Y4AgAl12 [Im-3m]
functional: DFT-r2SCAN
shear modulus: 56.7 GPa
modulus of elasticity in tension: 138 GPa
ν: 0.22
density: 4.00 g/cm3
B: 82.0 GPa
Ranganathan–Ostoja-Starzewski anisotropy index: 0.01

LiIrS₂ [P6₃/mmc]
functional: DFT (LDA)
remark: doubtful: it includes the strain energy of another functional's geometry
ΔEf: -0.8 eV atom⁻¹

Ni₄B₂S₆O₂₅ [P3̄]
functional: r²SCAN+U
log-log slope of magnetic moment versus volume: -0.02
B: 68.5 GPa

Y₃Mg₄ [I4/mmm]
functional: DFT-r2SCAN
log-log slope of magnetic moment versus volume: 6.14
B: 40.0 GPa

C15 NbCo₂ [Fd3̄m], under uniaxial strain of +1% in the [111] direction
functional: DFT-r2SCAN
lowest ω_opt(Γ) (< 0 if imaginary): -79.53 cm⁻¹

V₂O₃F [Cmcm]
functional: r²SCAN+U
F-site Vzz: -7.54 ×10²¹ V/m²
EFG asymmetry parameter η at the F site: 0.38

C₃H₈NO₅P [P2₁/c]
functional: r²SCAN+rVV10
theoretical band gap: 5.8 eV

Al₃Te₃I [Pnma]
functional: r²SCAN+rVV10 shifted to the HSE06 gap
index of refraction for a-polarized light (589 nm): 2.80
nb(589 nm): 2.82
nc(589 nm): 2.72

KCu₃Se₂ [C2/m]
functional: DFT-r2SCAN
46 component of the elastic stiffness tensor in Voigt notation: 8.3 GPa

CdGa4As4S [R3m]
functional: r²SCAN, Reuss's bound at 300 K
bulk modulus in the Reuss approximation at T = 300 K from the r2SCAN meta-GGA: 67.7 GPa

PuBr2Cl2 [Cmmm]
functional: r²SCAN+rVV10
effective density of states in the valence band at 300 K: 1.1e+20 per cm³
separation of the two highest valence bands in the VBM spin channel: 0.21 eV
separation of the valence-band edges of the two spin channels: 0.41 eV

CoAl(110) on top of LiCl(001)
functional: r²SCAN+rVV10
interfacial separation: 2.65 Å

ordered CaSe₀.₅S₀.₅ [R3̄m], holes
functional: r²SCAN + spin-orbit coupling
Seebeck coefficient (1e+18 cm⁻³ doping, 900 K): 655 uV/K
Seebeck coefficient (1e+19 cm⁻³ doping, 900 K): 458 uV/K
Seebeck coefficient (1e+20 cm⁻³ doping, 900 K): 269 uV/K
Seebeck coefficient (1e+21 cm⁻³ doping, 900 K): 121 uV/K

Y₆Ir₂O [P2₁/c]
functional: DFT-r2SCAN
Bader volume averaged over Y sites: 19.5 Å³
Bader volume averaged over Ir sites: 40.7 Å³
Bader volume averaged over O sites: 14.1 Å³

film of cubic SrS(100) on monoclinic La₂SiO₅(010)
functional: r²SCAN+rVV10
ideal work of separation: 0.843 J m⁻²
shortest interatomic distance across the interface: 2.51 Å
interface dipole barrier: 0.205 eV

Ge₅Sb₁₅Te₅₄.₄Se₂₅.₆ glass (at.%)
functional: DFT-HSE06
remark: a learned potential made the glass
theoretical bandgap energy with band tails omitted: 1.322 eV

TiRuSi [P6̄2m]
functional: DFT-r2SCAN
bulk modulus: 214 GPa

Eu2Fe(BO3)2 [C2/m]
functional: r²SCAN+U
net magnetization: 0.9 μB/atom

Sc₂Pt₃CuSi₄ [P4̄m2]
functional: DFT-r2SCAN
abs. cross section per particle volume (small sphere in water, 400–700 nm): 17 μm²/μm³
abs. cross section per particle volume (small sphere in water, 700–1350 nm): 7.4 μm²/μm³

MoTe₂ [P6̄m2], tantalum incorporated on the molybdenum sublattice, 2h site at (1/3, 2/3, 0.32)
functional: r²SCAN+rVV10 with HSE06 band edges
(-/0) CTL above the VBM: 0.33 eV
(-/0) CTL below the CBM: 0.94 eV

Zr₄PdGa [I422]
functional: DFT-r2SCAN
plasma frequency: 2.67 eV
rms band velocity at the Fermi level: 2.27 ×10⁵ m/s
ρ·λ: 18.3 ×10⁻¹⁶ Ω m²
smallest intraband plasma frequency: 2.06 eV
plasma frequency along the direction where it is highest: 3.59 eV
resistivity–mean free path product along the best axis: 11.9 ×10⁻¹⁶ Ω m²

(010) ScAgInSn surface [Pmmm], top layer half a layer of AgSn, then ScIn
functional: DFT-r2SCAN
isotropic surface stress f (tensile positive): 1.2 N/m

BaSmTcN₄ [P2₁/m]
functional: DFT-HSE06
remark: 4f levels left out
theoretical smallest direct gap: 2.73 eV

lizardite-type Co₃Si₂O₅(OH)₄ [P31m]
functional: r²SCAN+U+rVV10
ab-plane hole mass: 4.4 m_e